Simulation summary

Calculations on tetragonal K2LiPS4 (space group P-42m) with DFT-HSE06 yield a cell volume V (Z = 1) of 351.6 Å³.
Calculations on hexagonal ScPo (scandium polonide) (space group P63/mmc) with DFT-HSE06 yield a volume of the conventional unit cell of 110.7 Å³ and a number of formula units Z of 2.
Calculations on cubic NbO3Sr with DFT-PBEsol yield a cell volume of 64.87 Å³ and a number of formula units Z of 1.
Calculations on monoclinic Ga2S2Te (space group Cc) with DFT-PBEsol yield a cell volume V of 503.0 Å³ and a number of atoms in the cell of 20.
With DFT-PBEsol, we obtain for orthorhombic CGe3Si2Sn2 (space group Pmm2) a conventional cell volume of 169.5 Å³ and a number of atoms in the cell of 8.
Calculations on tetragonal LaPd2Sb2 (space group P4/nmm) with DFT-PBE yield a unit-cell volume (10 atoms) of 232.7 Å³.
Calculations on monoclinic BaIn2O4 (space group P21/c) with r²SCAN+D3 yield a volume of the conventional unit cell of 821.0 Å³ and a number of formula units Z of 8.
Calculations on hexagonal Pd2SnZr (space group P63/mmc) with DFT-r2SCAN yield a unit cell volume of 148.5 Å³ and a number of formula units Z of 2.
Calculations on monoclinic C6H11N9O10 (space group P21) with r²SCAN+rVV10 yield a unit cell volume of 671.0 Å³ and a number of formula units Z of 2.
With DFT-r2SCAN, we obtain for fcc aluminum a cell volume (4 atoms) of 63.48 Å³.
With optB88-vdW, we obtain for orthorhombic IrRu5W2 (space group Amm2) a unit-cell volume of 229.7 Å³ and a number of atoms in the cell of 16.
Calculations on CaGe (space group Pnma) with DFT-r2SCAN yield a cell volume of 392.6 Å³ and a number of atoms in the cell of 16.